DFT results

| Formula | Symmetry | Case | Method | Result |
|---|---|---|---|---|
| zinc gallium selenide | P4̄2m | selenium on the zinc site (Se_{Zn}) | hybrid DFT (HSE06) | E(2+/1+) - E_VBM 0.37 eV; E_CBM - E(2+/1+) 1.80 eV; E(1+/0) - E_VBM 0.68 eV; E_CBM - E(1+/0) 1.50 eV; E(0/1-) - E_VBM 1.78 eV; E_CBM - E(0/1-) 0.40 eV |
| V₂O₂F₃ | P1̄ | - | r²SCAN+U | ratio of bulk to shear moduli (K/G) 1.83; longitudinal speed of sound 6.87 km s⁻¹; transverse speed of sound 3.86 km s⁻¹; average sound speed v_avg 4.30 km s⁻¹; Debye temperature 579 K; minimal lattice thermal conductivity (k_min) 1.7 W/(m K) |